Calculated properties

compound & space group & system & functional & result \\
\hline
CaYCuSe2S & Cmcm & holes & r2SCAN+SOC & S at carrier concentration 1e+18 cm⁻³ and T = 600 K 635 μV/K; S at carrier concentration 1e+19 cm⁻³ and T = 600 K 439 μV/K; S at carrier concentration 1e+20 cm⁻³ and T = 600 K 253 μV/K; S at carrier concentration 1e+21 cm⁻³ and T = 600 K 110 μV/K \\
Ca2Nb2O7 & Cmc21 & - & DFT-r2SCAN & min. optical phonon freq. at Γ (imag. as negative) 55.76 cm-1 \\